Computed values

KOsOCl4 (space group C2/m, no. 12) by r2SCAN+D3(BJ) (remark: doubtful: the k-mesh, or the interpolation on it, may be too coarse; other calculations of this phase find no net moment) => net moment 1.00 μB/formula unit
gadolinium tungsten oxide Gd2WO6 (space group P2_12_12_1, no. 19) by r2SCAN+U (remark: the magnetic order is undecided) => net magnetic moment 0.00 μB per formula unit
Ag7Mg(P2O7)4 (space group C2, no. 5) by r2SCAN (remark: the magnetic order is undecided) => total spin moment 1.00 μB/formula unit
K4NiAs2 (space group R-3m) by r2SCAN+rVV10 => total spin moment 0.00 μB per formula unit
zincblende thallium antimonide by r2SCAN+rVV10 => magnetic moment 0.00 μB/formula unit
Mn3Sn intermetallic (space group P6_3/mmc, no. 194) by RPBE => magnetic moment per formula unit 2.38 μB
sodium nickel titanium oxide Na2NiTiO4 (space group P2/m, no. 10) by r2SCAN => magnetic moment 0.00 μB/formula unit
NbRuFe4 intermetallic (space group F-43m, no. 216) by r2SCAN => net magnetic moment 11.15 μB per formula unit
iron iridium phosphide Fe2IrP (space group I-4, no. 82) by r2SCAN => total spin moment 5.47 μB per formula unit
MoIrCo2 (space group Amm2) by TASK (remark: doubtful; other calculations of this phase find no net moment) => net magnetisation 1.98 μB per formula unit
MgCoGa intermetallic (space group Imma, no. 74) by r2SCAN => total magnetic moment per formula unit 1.38 μB
Y3Sc2Al3 intermetallic (space group Immm, no. 71) by r2SCAN => magnetic moment 0.00 μB/formula unit
ZrCo3Al2 intermetallic (space group P4/mmm, no. 123) by r2SCAN => total spin moment 0.00 μB/formula unit
YMnAl2 intermetallic (space group Cmcm, no. 63) by HSE12s => net moment 3.87 μB/formula unit
Hf8ON7 (space group Fm-3m, no. 225) by r2SCAN => total magnetic moment 0.00 μB per formula unit
Fe5Pt4Ni intermetallic (space group Pmmm, no. 47) by PBEsol => net magnetic moment 16.06 μB per formula unit